η-carbide-type Ti₄Ni₂O; HSEsol; ΔEf -1.16 eV per atom
Si₀.₉₂₃Ti₀.₀₇₇C (space group F4̄3m), random solid solution; r2SCAN; ΔEf -0.26 eV per atom
ScMn2Ga4 (space group I4/mmm); r2SCAN; ΔEf -0.38 eV per atom
orthorhombic TiNi₅ (space group Cmmm); r2SCAN; ΔEf -0.26 eV per atom